Q: What does HSE06 hybrid DFT give for AgGaTe2 (space group I-42d) (temperature: 300)?
A: The lattice thermal conductivity along the c axis at room temperature (BTE, HSE06) is 2.08 W/(m K).
Experimentally, it has a thermal conductivity of 1 W/(m K) (chalcopyrite, 300 K).